{"compound": "TaPtTe3", "space_group": "C2/m", "method": "r2SCAN+rVV10", "conventional cell volume (80 atoms) [Å³]": 2179}
{"compound": "Cs2PbF4", "space_group": "I4/mmm", "method": "DFT-r2SCAN", "volume of the conventional unit cell [Å³]": 346.5, "number of atoms in the cell": 14}